Simulation summary

Within r2SCAN+rVV10, Cs2AsTe3 (P21/c) is found to have a unit cell volume of 1010 Å³ and a number of formula units Z of 4.
elemental silver (Fm-3m) was studied in MEAM (force field), where its unit cell volume (4 atoms) equals 67.56 Å³.
Within MACE-MPA-0 (machine-learned potential), MnIr2Al4 (R-3m) is found to have a unit cell volume (hexagonal axes) of 315.8 Å³ and a number of formula units Z of 3.
palladium(II) sulfide (P6_3/mmc) was studied in r2SCAN meta-GGA, where its unit cell volume (Z = 2) equals 64.92 Å³.
Within rVV10, CS2 (Cmce) is found to have a unit cell volume of 294.1 Å³ and a number of formula units Z of 4.
Within MS-PBEl, Au2Ag3 (I4/mmm) is found to have a unit cell volume of 170.3 Å³, a number of atoms in the cell of 10 and a volume per atom of 17.03 Å³.
Within DFT (PBE), antifluorite dipotassium selenide (Fm-3m) is found to have a unit cell volume of 459.9 Å³ and a number of atoms in the cell of 12.
Within rVV10, Bi2OS2 (P4/nmm) is found to have a unit cell volume (Z = 2) of 227.6 Å³.
Within DFT (PBEsol), zirconium tin carbide MAX phase is found to have a unit cell volume of 140.7 Å³ and a number of formula units Z of 2.
Within r2SCAN meta-GGA, Rb2Fe3S4 (Ibam) is found to have a unit cell volume (Z = 4) of 825.5 Å³.
rhombohedral barium titanium oxide (R3m) was studied in vdW-DF2, where its unit cell volume (hexagonal axes, 15 atoms) equals 211.7 Å³.
Within PET-OMAD-S (machine-learned potential), Au3Cu3Sn5Bi (P3m1) is found to have a unit cell volume of 249.4 Å³ and a number of formula units Z of 1.
ordered InAs0.4Sb0.6 (R-3m) was studied in MACE-MPA-0 (machine-learned potential), where its unit cell volume (hexagonal axes) equals 796.5 Å³ and its number of atoms in the cell equals 30.
VSi (Pnma) was studied in PET-OMAD-S (machine-learned potential), where its unit cell volume equals 102.5 Å³ and its number of formula units Z equals 4.
Within r2SCAN+D4, In2GaAlP4 (Cm) is found to have a unit cell volume of 364.4 Å³ and a number of formula units Z of 2.
LaMnGe3 (I4mm) was studied in r2SCAN meta-GGA, where its unit cell volume (Z = 2) equals 201.6 Å³.